According to DFT-r2SCAN, Sc3GaInN5 in Imm2 has a unit cell volume of 225.7 Å³ and a number of formula units Z of 2.
According to HISS, tetragonal V2Cr3 in I4/mmm has a unit cell volume of 116.3 Å³, a number of formula units Z of 2 and a volume per atom of 11.63 Å³.
According to MACE-MPA-0 (machine-learned potential), Ga3P2Sb in P2/m has a unit cell volume (Z = 2) of 229.3 Å³ and a volume per atom of 19.11 Å³.
According to optB88-vdW, GeSi5 in C2/m has a unit cell volume (Z = 4) of 502.5 Å³.
At the DFT-r2SCAN level, Ba3NiIr2O9 in P63/mmc shows a unit cell volume (Z = 2) of 407.1 Å³ and a volume per atom of 13.57 Å³.
At the r2SCAN+U level, monoclinic Na2NiFeO4 in Pc shows a unit cell volume of 163.7 Å³ and a number of formula units Z of 2.
At the DFT-r2SCAN level, ThSiS4 in I-42d shows a unit cell volume (Z = 4) of 577.0 Å³ and a volume per atom of 24.04 Å³.
At the DFT-r2SCAN level, cubic LiCu7 in Fm-3m shows a unit cell volume (Z = 4) of 367.0 Å³.
At the DFT-r2SCAN level, tetragonal V5Ge2B in I4/mcm shows a unit cell volume of 396.8 Å³ and a number of formula units Z of 4.
At the PET-OMat-S (machine-learned potential) level, tetragonal Au4Zn3 in I4/mmm shows a unit cell volume of 235.6 Å³, a number of atoms in the cell of 14 and a volume per atom of 16.83 Å³.
According to DFT-PBEsol, GaTaC2 in P63mc has a unit cell volume (8 atoms) of 107.1 Å³.
At the DFT-r2SCAN level, tetragonal Zn3SnSe4 in I-42m shows a unit cell volume of 416.5 Å³ and a number of formula units Z of 2.
According to DFT-PBEsol, tetragonal SrRhGa3 in I4mm has a unit cell volume (10 atoms) of 197.9 Å³.
According to DFT-r2SCAN, tetragonal ThOs4B4 in P42/n has a unit cell volume (18 atoms) of 230.8 Å³.
According to DFT-PBEsol, orthorhombic Hf3SiO4 in Imm2 has a unit cell volume of 193.9 Å³, a number of atoms in the cell of 16 and a volume per atom of 12.12 Å³.
According to DFT-PBEsol, rhombohedral CuNiSn4 in R-3m has a unit cell volume (hexagonal axes) of 373.3 Å³ and a number of formula units Z of 3.